First-principles data

| compound | space group | case | experiment | theory | remark | result |
|---|---|---|---|---|---|---|
| type-II clathrate Ge | Fd-3m | - | - | DFT-HSE06 | - | calculated least direct gap 1.42 eV; calculated band gap with spin-orbit coupling 1.42 eV |
| cubic ScSe(100) grown on A-Nd2O3(0001) | - | - | - | r²SCAN+rVV10 | this method failed a lab check: work of separation | work of separation 1.14 J/m² |
| calcium ferrite-type CaAl2O4 | - | - | CaAl2O4 (P21/c): density = 2.98 g/cm³ | HSEsol | - | calculated least direct gap 6.69 eV; density 4.08 g/cm³; energy above competing phases 30 meV/atom |
| yttrium(III) sulfide | Pnma, #62 | - | - | DFT-r2SCAN | - | nearest neighbours (Y–S) 2.74 Å |
| K4ZnMnV4O14 | P42/m, #84 | - | - | r²SCAN+U | - | shear modulus 17 GPa; Young's modulus 43 GPa |
| La2Ga3Ge | Pmm2, #25 | - | - | DFT-r2SCAN | - | colour CIELAB (L*) 73; colour CIELAB (a*) 8; colour CIELAB (b*) 2; colour CIELAB (C*) 8 |
| shandite-type Co3InSnS2 | - | negative charge carriers (e⁻) | - | HSE06+SOC | - | highest power factor over relaxation time (300 K) 36 ×10¹⁰ W/(m K² s); highest power factor over relaxation time (600 K) 67 ×10¹⁰ W/(m K² s); highest power factor over relaxation time (900 K) 85 ×10¹⁰ W/(m K² s) |
| RbPa2P3 | P-3m1 | - | - | DFT-r2SCAN | the magnetic order is undecided | magnetic moment 0.04 μB/atom |